{"formula": "SrCrRuP2", "sg": "I-4m2", "xc": "r²SCAN", "EFG Vzz (Sr) [×10²¹ V/m²]": -3.56, "EFG asymmetry parameter η at the Sr site": 0.00, "size of the Sr NMR quadrupolar coupling CQ [MHz]": 26.2, "max. NQR freq. (Sr) [MHz]": 4.37, "EFG Vzz (Cr) [×10²¹ V/m²]": 3.36, "EFG asymmetry parameter η at the Cr site": 0.00}
{"formula": "OsPbF6", "sg": "P-1", "xc": "r²SCAN", "EFG Vzz (Pb) [×10²¹ V/m²]": -13.9}
{"formula": "Rh2Sc3Y2", "sg": "C2/m", "xc": "r²SCAN", "EFG Vzz (Y) [×10²¹ V/m²]": 6.06, "EFG asymmetry parameter η at the Y site": 0.22, "EFG Vzz (Rh) [×10²¹ V/m²]": -7.51, "EFG asymmetry parameter η at the Rh site": 0.62}
{"formula": "Ca2Zn2Ga3", "sg": "C2/m", "xc": "r²SCAN", "EFG Vzz (Ca) [×10²¹ V/m²]": 0.37, "EFG asymmetry parameter η at the Ca site": 0.26, "size of the Ca NMR quadrupolar coupling CQ [MHz]": 0.366, "max. NQR freq. (Ca) [MHz]": 0.078, "EFG Vzz (Zn) [×10²¹ V/m²]": 3.02, "EFG asymmetry parameter η at the Zn site": 0.94}
{"formula": "Al11AgO17", "sg": "Ama2", "xc": "r²SCAN", "EFG Vzz (Ag) [×10²¹ V/m²]": 8.41, "EFG asymmetry parameter η at the Ag site": 0.29}
{"formula": "Zn12CuTi3", "sg": "P4/mmm", "xc": "r²SCAN", "EFG Vzz (Cu) [×10²¹ V/m²]": -0.26, "EFG asymmetry parameter η at the Cu site": 0.00, "size of the Cu NMR quadrupolar coupling CQ [MHz]": 1.37, "max. NQR freq. (Cu) [MHz]": 0.685}
{"formula": "AgLiBr3", "sg": "Cc", "xc": "r2SCAN+rVV10", "EFG Vzz (Li) [×10²¹ V/m²]": 0.03, "EFG Vzz (Ag) [×10²¹ V/m²]": -3.35, "EFG asymmetry parameter η at the Ag site": 0.33}
{"formula": "ThTlLiTe3", "sg": "Cmcm", "xc": "r2SCAN+rVV10", "EFG Vzz (Li) [×10²¹ V/m²]": -0.04, "EFG asymmetry parameter η at the Li site": 0.26, "size of the Li NMR quadrupolar coupling CQ [MHz]": 0.039, "max. NQR freq. (Li) [MHz]": 0.020, "EFG Vzz (Tl) [×10²¹ V/m²]": 5.65, "EFG asymmetry parameter η at the Tl site": 0.57}
{"formula": "CdRb2Cs2As2", "sg": "R-3m", "xc": "r2SCAN+rVV10", "EFG Vzz (Cs) [×10²¹ V/m²]": -0.084, "EFG asymmetry parameter η at the Cs site": 0.00, "size of the Cs NMR quadrupolar coupling CQ [MHz]": 0.0070, "max. NQR freq. (Cs) [MHz]": 0.0015, "EFG Vzz (Rb) [×10²¹ V/m²]": 6.93, "EFG asymmetry parameter η at the Rb site": 0.00}
{"formula": "LaTeCl", "sg": "Pnma", "xc": "r2SCAN+rVV10", "EFG Vzz (Cl) [×10²¹ V/m²]": 3.30, "EFG asymmetry parameter η at the Cl site": 0.24, "size of the Cl NMR quadrupolar coupling CQ [MHz]": 6.51, "max. NQR freq. (Cl) [MHz]": 3.29}
{"formula": "K3Rb2CsF6", "sg": "C2/m", "xc": "r²SCAN", "EFG Vzz (Cs) [×10²¹ V/m²]": -5.67, "EFG asymmetry parameter η at the Cs site": 0.48, "size of the Cs NMR quadrupolar coupling CQ [MHz]": 0.470, "max. NQR freq. (Cs) [MHz]": 0.098, "EFG Vzz (Rb) [×10²¹ V/m²]": -2.91, "EFG asymmetry parameter η at the Rb site": 0.29}
{"formula": "Ba3BiPd2O9", "sg": "C2/c", "xc": "r²SCAN", "EFG Vzz (Bi) [×10²¹ V/m²]": 2.59, "EFG asymmetry parameter η at the Bi site": 0.66, "size of the Bi NMR quadrupolar coupling CQ [MHz]": 26.4, "max. NQR freq. (Bi) [MHz]": 4.24}
{"formula": "SnPb2GeS5", "sg": "Cmc21", "xc": "r2SCAN+rVV10", "EFG Vzz (Sn) [×10²¹ V/m²]": -11.9, "EFG asymmetry parameter η at the Sn site": 0.04, "EFG Vzz (Ge) [×10²¹ V/m²]": -8.14, "EFG asymmetry parameter η at the Ge site": 0.64, "size of the Ge NMR quadrupolar coupling CQ [MHz]": 38.6, "max. NQR freq. (Ge) [MHz]": 6.21}
{"formula": "Sn3InLa5", "sg": "P63/mcm", "xc": "r²SCAN", "EFG Vzz (In) [×10²¹ V/m²]": -3.91, "EFG asymmetry parameter η at the In site": 0.00, "size of the In NMR quadrupolar coupling CQ [MHz]": 73.0, "max. NQR freq. (In) [MHz]": 12.2, "EFG Vzz (Sn) [×10²¹ V/m²]": -7.38, "EFG asymmetry parameter η at the Sn site": 0.00}
{"formula": "BiAl5Ca5", "sg": "P-6m2", "xc": "r²SCAN", "EFG Vzz (Bi) [×10²¹ V/m²]": 1.02, "EFG asymmetry parameter η at the Bi site": 0.00, "size of the Bi NMR quadrupolar coupling CQ [MHz]": 10.4, "max. NQR freq. (Bi) [MHz]": 1.74}
{"formula": "CoTaAs", "sg": "P-62m", "xc": "r²SCAN", "EFG Vzz (Ta) [×10²¹ V/m²]": -17.1, "EFG asymmetry parameter η at the Ta site": 0.18, "size of the Ta NMR quadrupolar coupling CQ [MHz]": 1312, "max. NQR freq. (Ta) [MHz]": 280, "EFG Vzz (Co) [×10²¹ V/m²]": 0.98, "EFG asymmetry parameter η at the Co site": 0.35}